First-principles data

| Crystal | Symmetry | Case | Functional | Result |
|---|---|---|---|---|
| LaY2Se3 | Immm, orthorhombic | - | r2SCAN+rVV10 | elastic constant C44 14.8 GPa; elastic constant C55 90.9 GPa; elastic constant C66 18.5 GPa |
| Ti2CoIr3 | R-3m, rhombohedral | - | SevenNet-0 (machine-learned potential) | lowest ω_opt(Γ) (< 0 if imaginary) -42.84 cm-1 |
| Ca2RuRhO6 | C2/m, monoclinic | - | PET-OMat-S (machine-learned potential) | polycrystalline shear modulus in the Voigt-Reuss-Hill approximation 73.22 GPa; Young's modulus (Voigt–Reuss–Hill average) 189.5 GPa; Poisson's ratio from the Hill-averaged bulk and shear moduli 0.294; polycrystalline P-wave velocity 6.735 km s⁻¹; isotropic aggregate VS 3.637 km s⁻¹; Debye characteristic temperature from elastic data 537.0 K |
| YRu2AsSi | I4mm, tetragonal | - | MS2 | theoretical electronic band gap 0.0 eV |
| ZrAuZn2 | F-43m, cubic | - | MS-B86bl | N(E) within ~0.2 eV of EF 0.347 states/eV per atom; mean Fermi velocity ⟨vF⟩ 6.558 10⁵ m/s |
| Ba9Sn3N2(10-11) surface | P-3m1, trigonal | top layer a half-occupied layer of Ba6N2, then Ba | r²SCAN | surface relaxation Δz of the outer N atoms (relative to the slab center, outward positive) -0.30 Å |
| BaPd3Ge | Imma, orthorhombic | - | r²SCAN | electronic density of states at the Fermi level N(EF) 0.43 per eV per atom |
| BaGa4O7 | Pmn21, orthorhombic | point defect Ni(Ga), 4b site (0.25, 0.19, 0.48), under growth conditions most favorable to the defect | r2SCAN with HSE06 band edges | formation energy (charge +2, Fermi level at VBM) 0.44 eV; formation energy (charge +1, Fermi level at VBM) 0.28 eV; formation energy (charge 0, Fermi level at VBM) 1.23 eV; formation energy (charge -1, Fermi level at VBM) 3.96 eV; formation energy (charge -2, Fermi level at VBM) 8.82 eV |
| AlB2P2As | I-4m2, tetragonal | (001) biaxial strain, ε = +2% | r²SCAN | theoretical electronic band gap 0.9 eV |
| V4Rh | I4/m, tetragonal | - | PBEsol | N(E) within ~0.2 eV of EF 0.734 states/eV per atom; polycrystalline shear modulus in the Voigt-Reuss-Hill approximation 90.79 GPa; Young's modulus (Voigt–Reuss–Hill average) 240.2 GPa; stiffness matrix element C11 352.8 GPa; stiffness matrix element C12 178.4 GPa; stiffness matrix element C13 155.2 GPa |
| WAl | P4/nmm, tetragonal | - | r²SCAN | plasma frequency 4.57 eV; root mean square (RMS) electron velocity on the Fermi surface 5.59 ×10⁵ m/s; resistivity–mean free path product (ρλ) 14.0 ×10⁻¹⁶ Ω m²; lowest plasma frequency ωp 2.99 eV; maximum Drude plasma frequency 5.18 eV; resistivity scaling figure of merit ρλ for the best axis 11.0 ×10⁻¹⁶ Ω m² |
| BaAgP(10-12) surface | P63/mmc, hexagonal | top layer AgP, then 2 Ba, from the bulk band edges | r2SCAN+rVV10 | surface ionization potential (IP) 2.9 eV |
| CaAg4Al | Cmmm, orthorhombic | - | r²SCAN | real part of the relative permittivity at 633 nm -15; dielectric loss factor ε″ at 633 nm wavelength 8.6 |
| LiTiAl2 | I4/mmm, tetragonal | - | r²SCAN | largest atomic magnetic moment 0.86 μB; magnetic polarization J 0.00 T; absolute value of the spin polarization at EF 0.00 %; E(lowest non-FM order) − E(FM) -39 meV per magnetic atom |
| MgCd5S2Te4 | P3m1, trigonal | - | PBEsol | incompressibility 45 GPa |
| CsLiNpCl6 | P-31c, trigonal | 237Np Mössbauer spectrum | r²SCAN | δ(Np) relative to NpAl2 -5 mm/s |